{"formula": "CuZnP", "sg": "P3m1", "xc": "DFT (r2SCAN)", "wavelength (dip in reflectance) [nm]": 390, "reflectance (dip in reflectance) [%]": 42}
{"formula": "Sr3Ir4Zn4 intermetallic", "sg": "I-43m, #217", "xc": "DFT (r2SCAN)", "wavelength (dip in reflectance) [nm]": 400, "reflectance (dip in reflectance) [%]": 37}